Calculated properties

| Crystal | Symmetry | Theory | Nearest neighbours (Mo–O) [Å] | Nearest neighbours (Na–O) [Å] |
|---|---|---|---|---|
| Na2Mo2O7 | P-1 | DFT (r2SCAN) | 1.73 | 2.26 |